compound & space group & system & theory & remark & result \\
\hline
triclinic Co$_2$CuAs$_2$O$_8$ & No. 2 & antimony substituting for arsenic, 1 in 8 & TM & doubtful & net spin magnetisation per cell 26 μ_B; highest spin moment of any atom 2.677 μ_B \\
tetragonal Ni$_2$Ir & No. 139 & platinum substituting for iridium, 20% Pt & DFT-HSE06 & doubtful & net spin magnetisation per cell 14.49 μ_B; highest spin moment of any atom 1.117 μ_B \\
1T-HfS2 & P-3m1 & Ge substituting for S, 5.56% Ge & BEEF-vdW & doubtful & net spin magnetisation per cell 1.999 μ_B; highest spin moment of any atom 0.491 μ_B \\
K2PbO3 & Cmc21 & Bi substituting for Pb, 1 in 6 & EV93 & - & net spin magnetisation per cell 1.002 μ_B; highest spin moment of any atom 0.161 μ_B \\
rhombohedral La$_2$MgGeO$_6$ & No. 148 & hafnium substituting for magnesium, 1 in 4 & DFT-PBEsol & doubtful: the moment doesn't fit the electron count, so bands are partly filled on this k-mesh & net spin magnetisation per cell 1.698 μ_B; highest spin moment of any atom 0.301 μ_B \\
magnesium metagermanate ilmenite & - & nickel substituting for magnesium, 1 in 8 & DFT-PBEsol & - & net spin magnetisation per cell 1.999 μ_B; highest spin moment of any atom 1.547 μ_B; median photon energy of the optical transitions 10.15 eV \\
GdScO3 & Pnma & Er substituting for Gd, 12.5% Er & DFT-PBEsol & - & net spin magnetisation per cell 52 μ_B; highest spin moment of any atom 6.774 μ_B \\
monoclinic V$_2$Al$_2$O$_7$ & No. 15 & neutral vanadium vacancy, 44-atom cell & DFT-r2SCAN & - & net spin magnetisation per cell 3 μ_B; highest spin moment of any atom 0.897 μ_B \\
tetragonal TaFr$_2$SCl$_5$ & No. 107 & selenium substituting for chlorine (site 1 of 2), 1 in 20 & BEEF-vdW & - & net spin magnetisation per cell 1.002 μ_B; highest spin moment of any atom 0.517 μ_B \\
orthorhombic Rb$_2$GeAs$_2$ & No. 72 & neutral rubidium vacancy, 30-atom cell & DFT-PBEsol & doubtful & net spin magnetisation per cell 0.283 μ_B; highest spin moment of any atom 0.028 μ_B \\
trigonal Al$_5$GaAs$_4$Sb$_2$ & No. 156 & neutral antimony vacancy (site 1 of 2), 48-atom cell & DFT-r2SCAN & doubtful & net spin magnetisation per cell 1 μ_B; highest spin moment of any atom 0.146 μ_B \\
cubic ZnMnIn$_2$F$_6$ & No. 225 & cadmium substituting for zinc, 1 in 4 & DFT-HSE06 & - & net spin magnetisation per cell 20 μ_B; highest spin moment of any atom 4.469 μ_B \\
tetragonal FeTlK$_2$O$_4$ & No. 82 & nickel substituting for iron, 1 in 4 & BLYP & not the ground state & net spin magnetisation per cell 17.93 μ_B; highest spin moment of any atom 3.818 μ_B \\
tetragonal Cd$_3$Mg$_2$S$_4$Te & No. 119 & gold substituting for cadmium (next to 4 S), 1 in 15 & DFT (LDA) & doubtful: the moment doesn't fit the electron count, so bands are partly filled on this k-mesh & net spin magnetisation per cell 0.848 μ_B; highest spin moment of any atom 0.129 μ_B \\
trigonal Zn$_5$Mg$_3$S$_5$Te$_3$ & No. 156 & gallium substituting for zinc (site 5 of 5), 1 in 15 & DFT-PBEsol & doubtful & net spin magnetisation per cell 0.500 μ_B; highest spin moment of any atom 0.101 μ_B \\
stannite CZGSe & No. 121 & rhenium substituting for copper, 1 in 8 & BEEF-vdW & doubtful & net spin magnetisation per cell 0.349 μ_B; highest spin moment of any atom 0.107 μ_B \\
tetragonal CoCsC$_4$O$_4$ & No. 82 & neutral cobalt vacancy, 40-atom cell & PBEsol+U & - & net spin magnetisation per cell 1 μ_B; highest spin moment of any atom 0.033 μ_B \\
cubic indium disilicate & No. 227 & platinum substituting for indium, 1 in 8 & vdW-DF-C09 & - & net spin magnetisation per cell 1 μ_B; highest spin moment of any atom 0.566 μ_B \\
M'-yttrium tantalate & - & iridium substituting for tantalum, 1 in 4 & DFT-PBEsol & - & net spin magnetisation per cell 2 μ_B; highest spin moment of any atom 0.848 μ_B \\
trigonal SnTlAgF$_6$ & No. 149 & neutral lithium at an interstitial site, 27-atom cell & AM05 & - & net spin magnetisation per cell 1 μ_B; highest spin moment of any atom 0.176 μ_B \\
MnSe & I-4m2 & Cu substituting for Mn, 1 in 16 & DFT (LDA) & - & net spin magnetisation per cell 4 μ_B; highest spin moment of any atom 4.527 μ_B \\
rhombohedral SrB$_2$MnO$_6$ & No. 148 & sulfur substituting for oxygen, 1 in 24 & WC & - & net spin magnetisation per cell 12 μ_B; highest spin moment of any atom 2.761 μ_B \\
triclinic selenium disulfide & No. 1 & bismuth substituting for selenium (site 1 of 2), 1 in 12 & rVV10 & - & net spin magnetisation per cell 1 μ_B; highest spin moment of any atom 0.262 μ_B \\